DFT results

| Crystal | Symmetry | Functional | Remark | Result |
|---|---|---|---|---|
| Ni<sub>6</sub>Al<sub>5</sub>Ga | Cmmm | GGA-PBEsol | - | volume of the conventional unit cell 281.7 Å³; number of formula units Z 2; volume per atom 11.74 Å³ |
| zinc-blende cadmium telluride | - | r²SCAN | - | conventional cell volume (Z = 4) 282.0 Å³; volume per atom 35.25 Å³ |
| UBC | P212121 | r²SCAN | - | unit cell volume (60 atoms) 768.0 Å³ |
| Sr<sub>3</sub>ZnBi<sub>2</sub>O<sub>9</sub> | P-3m1 | r²SCAN | - | unit cell volume (Z = 1) 210.2 Å³; volume per atom 14.02 Å³ |
| Mg<sub>4</sub>Ta<sub>2</sub>Pd<sub>3</sub>Pt<sub>3</sub> | P4/mmm | rev-vdW-DF2 | - | unit cell volume (Z = 1) 189.8 Å³ |
| Hg<sub>2</sub>Zn<sub>4</sub>Se<sub>5</sub>Te | P3m1 | GGA-PBEsol | - | volume of the unit cell 304.3 Å³; number of atoms in the cell 12 |
| BaLaAl8 | Cmmm | PET-OMAD-S (machine-learned potential) | - | unit cell volume (Z = 2) 434.5 Å³; volume per atom 21.72 Å³ |
| ordered W<sub>0.5</sub>Mo<sub>0.5</sub>O<sub>3</sub> | Pmma | PET-MAD-S 1.6 (machine-learned potential) | - | unit cell volume (16 atoms) 225.7 Å³ |
| Cs2Pa2USe6 | C2/m, No. 12 | r²SCAN+rVV10 | - | volume of the unit cell (Z = 2) 790.2 Å³; volume per atom 35.92 Å³ |
| PuAuBi<sub>2</sub> | P4/nmm | r²SCAN+rVV10 | - | unit-cell volume 208.1 Å³; number of formula units Z 2 |
| pyrochlore lanthanum stannate | - | GGA-PBEsol | - | cell volume (Z = 8) 1225 Å³ |
| HfCo<sub>3</sub>Zn<sub>2</sub> | P4/mmm | HSEsol | doubtful: the cell isn't fully relaxed | conventional cell volume (6 atoms) 84.31 Å³; volume per atom 14.05 Å³ |
| Rb<sub>2</sub>Cs<sub>2</sub>Zn<sub>4</sub>AsP<sub>3</sub> | Cm | PET-MAD-S 1.6 (machine-learned potential) | - | conventional cell volume 661.8 Å³; number of atoms in the cell 24 |
| V<sub>2</sub>In<sub>3</sub> | C2/m | r²SCAN+SOC | - | unit-cell volume 190.7 Å³; number of atoms in the cell 10 |
| CdZnFe<sub>4</sub>O<sub>8</sub> | Pmmn | PBE+U | - | unit-cell volume 333.5 Å³; number of atoms in the cell 28 |
| Nb<sub>2</sub>VC | P6<sub>3</sub>/mmc | SevenNet-l3i5 (machine-learned potential) | - | unit cell volume (8 atoms) 114.9 Å³; volume per atom 14.36 Å³ |